Calculated properties

With r2SCAN+D3(BJ), we obtain for trigonal SSeZr (space group P-3m1) a cell volume (12 atoms) of 288.9 Å³. With PET-MAD-S 1.6 (machine-learned potential), we obtain for rhombohedral CdMg3S4 (space group R-3m) a unit cell volume (hexagonal axes) of 439.2 Å³, a number of formula units Z of 3 and a volume per atom of 18.30 Å³. With DFT-r2SCAN, we obtain for rhombohedral Co3RuSc2 (space group R-3m) a volume of the conventional unit cell (hexagonal axes, Z = 3) of 261.0 Å³. Calculations on orthorhombic Cr5MnRh6 (space group Cmmm) with DFT-r2SCAN yield a conventional cell volume of 326.6 Å³, a number of formula units Z of 2 and a volume per atom of 13.61 Å³. Calculations on trigonal In4SSe2Te (space group P3m1) with r2SCAN+D3(BJ) yield a cell volume V of 242.4 Å³ and a number of atoms in the cell of 8. Calculations on rhombohedral CdMgSTe (space group R3m) with DFT-HSE06 yield a volume of the unit cell (hexagonal axes) of 346.3 Å³ and a number of formula units Z of 3. With MACE-MPA-0 (machine-learned potential), we obtain for orthorhombic BiCu4In2Sn (space group Pmm2) a volume of the conventional unit cell (8 atoms) of 158.9 Å³. With DFT-PBEsol, we obtain for PtNi5Si3 (space group Amm2) a volume of the conventional unit cell (18 atoms) of 208.3 Å³. With SevenNet-0 (machine-learned potential), we obtain for orthorhombic Co2Cu3NiRu (space group Amm2) a cell volume (Z = 4) of 330.2 Å³. With EAM (force field), we obtain for W2Ag (space group Fmmm) a unit cell volume of 202.0 Å³ and a number of atoms in the cell of 12. Calculations on monoclinic GeO6Si2 (space group C2) with DFT-r2SCAN yield a unit cell volume of 232.4 Å³ and a number of formula units Z of 2. With MACE-MPA-0 (machine-learned potential), we obtain for CoAgRu (space group P2/m) a unit cell volume (Z = 2) of 86.02 Å³ and a volume per atom of 14.34 Å³. Calculations on tetragonal Ag2CdGeTe4 (space group P-42m) with r2SCAN+rVV10 yield a unit-cell volume (Z = 1) of 253.6 Å³ and a volume per atom of 31.70 Å³. With DFT-r2SCAN, we obtain for L21 GaRu2Ti a unit-cell volume of 222.6 Å³, a number of atoms in the cell of 16 and a volume per atom of 13.91 Å³. With PBE+U, we obtain for NaMnInF6 (space group P321) a unit cell volume of 389.1 Å³, a number of atoms in the cell of 27 and a volume per atom of 14.41 Å³. With optB86b-vdW, we obtain for monoclinic AsKSe2 (space group Cc) a unit-cell volume of 969.9 Å³ and a number of atoms in the cell of 32. With MACE-MPA-0 (machine-learned potential), we obtain for tetragonal AlFe2Si (space group P4/mmm) a unit cell volume of 43.41 Å³, a number of atoms in the cell of 4 and a volume per atom of 10.85 Å³. Calculations on monoclinic RuSeSn (space group P2_1/c) with PET-OMAD-S (machine-learned potential) yield a unit cell volume of 238.1 Å³, a number of atoms in the cell of 12 and a volume per atom of 19.84 Å³. With DFT-PBEsol, we obtain for triclinic I12K3RbSn2 (space group P1) a cell volume of 728.7 Å³ and a number of formula units Z of 1. With DFT-r2SCAN, we obtain for monoclinic BrHK2S (space group P2_1/m) a unit cell volume (Z = 2) of 283.6 Å³. Calculations on GaB2N2As (space group Fmm2) with r2SCAN+rVV10 yield a unit cell volume (24 atoms) of 294.9 Å³ and a volume per atom of 12.29 Å³. Calculations on VTaNbIr (space group F-43m) with mBEEF yield a unit cell volume of 242.8 Å³ and a number of atoms in the cell of 16. With PBE+U, we obtain for monoclinic B2CrLi3O6 (space group P2_1/c) a unit cell volume (24 atoms) of 222.5 Å³. With DFT-r2SCAN, we obtain for chalcopyrite GeMgP2 a volume of the conventional unit cell of 351.8 Å³ and a number of formula units Z of 4. With DFT (LDA), we obtain for CaLa2SnO6 (space group R-3) a unit cell volume (hexagonal axes, 30 atoms) of 418.4 Å³. Calculations on tetragonal CuTa2 (space group P4/mmm) with DFT-PBEsol yield a conventional cell volume of 52.37 Å³ and a number of atoms in the cell of 3. Calculations on monoclinic La2O6Te (space group P2/c) with DFT-r2SCAN yield a unit-cell volume (Z = 4) of 527.4 Å³ and a volume per atom of 14.65 Å³. Calculations on L12 Ti3Al (space group Pm-3m) with DFT-PBEsol yield a cell volume V (4 atoms) of 64.21 Å³. With r2SCAN+rVV10, we obtain for cubic Ba2O6SbSc (space group Fm-3m) a cell volume (Z = 4) of 550.4 Å³. Calculations on LiSc2Po2Te2 (space group R-3m) with r2SCAN+rVV10 yield a volume of the conventional unit cell (hexagonal axes) of 611.7 Å³ and a number of formula units Z of 3. With DFT-PBE, we obtain for Zn6HgTe7 (space group R3m) a unit cell volume (hexagonal axes) of 1281 Å³ and a number of formula units Z of 3. Calculations on Cu3Au-type Mn3Sb with DFT-r2SCAN yield a unit cell volume (Z = 1) of 65.36 Å³ and a volume per atom of 16.34 Å³.